Rb5K3S4 in Pm was studied in r2SCAN meta-GGA, where its mean distance between the K site and its first-shell neighbors equals 3.652 angstrom.